Q: What does revTPSS give for AlB2-type zirconium diboride (P6/mmm, no. 191)?
A: The unit cell volume (Z = 1) is 30.42 Å³.

Q: What does GGA-PBEsol give for tetragonal GaInP2 (P-4m2, no. 115)?
A: The unit cell volume is 271.9 Å³, the number of atoms in the cell is 12 and the volume per atom is 22.66 Å³.

Q: What does r²SCAN give for monoclinic strontium yttrium niobate (C2/m, no. 12)?
A: The unit cell volume (Z = 2) is 283.3 Å³ and the volume per atom is 14.17 Å³.

Task: estimate the r²SCAN result for tetragonal Cd5S2Se3 (I-4m2, no. 119).
Answer: unit cell volume 548.3 Å³ and number of atoms in the cell 20

Q: What does r²SCAN give for NiZrO3 (R-3)?
A: The unit cell volume (hexagonal axes) is 340.5 Å³ and the number of formula units Z is 6.

Task: estimate the optB88-vdW result for TiWSi (I4mm).
Answer: unit cell volume (Z = 2) 90.31 Å³ and volume per atom 15.05 Å³

Task: estimate the SevenNet-l3i5 (machine-learned potential) result for BaNiGa2 (R-3m).
Answer: unit cell volume (hexagonal axes, 12 atoms) 280.0 Å³ and volume per atom 23.34 Å³

Task: estimate the GGA-PBEsol result for SnSiGe2 (P3m1).
Answer: unit cell volume (4 atoms) 99.10 Å³ and volume per atom 24.77 Å³

Q: What does r²SCAN give for orthorhombic Bi2Sn9Ba3 (Immm, no. 71)?
A: The unit cell volume is 919.2 Å³, the number of formula units Z is 2 and the volume per atom is 32.83 Å³.

Q: What does GGA-PBEsol give for Ge4AlInN2 (P-6m2)?
A: The unit cell volume (8 atoms) is 135.7 Å³ and the volume per atom is 16.97 Å³.

Q: What does GGA-PBEsol give for tetragonal CaP2S4 (I4/m, no. 87)?
A: The unit cell volume is 312.6 Å³ and the number of atoms in the cell is 14.

Task: estimate the GGA-PBEsol result for Be (P63/mmc).
Answer: unit cell volume 15.68 Å³ and number of atoms in the cell 2